SnZn2F6 (P-62m); r2SCAN; cell volume (9 atoms): 125.2 Å³